Compound; Symmetry; Functional; Result
CsLiPaSe3; Cmcm; r2SCAN+rVV10; largest spin moment within a sphere 0.99 μB
La2Fe2Ge2C; C2/m; r2SCAN meta-GGA; largest spin moment within a sphere 2.06 μB
SrNi2Pt3; P6/mmm; r2SCAN meta-GGA; largest spin moment within a sphere 0.54 μB
Y2ScAl; P4mm; r2SCAN meta-GGA; largest spin moment within a sphere 0.20 μB
Mo2Cr4Al3C3; C2/c; r2SCAN meta-GGA; "largest spin moment within a sphere 1.34 μB; best other order less best altermagnet -17 meV per magnetic atom"
Hf6VZn5; Cmmm; r2SCAN meta-GGA; largest spin moment within a sphere 1.94 μB
PuB6; Pm-3m; r2SCAN meta-GGA; largest spin moment within a sphere 5.10 μB
Rb2RhF6; P-3m1; r2SCAN meta-GGA; largest spin moment within a sphere 0.59 μB
CeCd; P4/mmm; r2SCAN meta-GGA; largest spin moment within a sphere 1.22 μB
NaTiO2; C2/m; r2SCAN+U; largest spin moment within a sphere 0.69 μB
Na4Y3US8; R-3m; r2SCAN meta-GGA; largest spin moment within a sphere 2.58 μB
Cs2TlMoCl6; Fm-3m; r2SCAN+U+rVV10; largest spin moment within a sphere 2.15 μB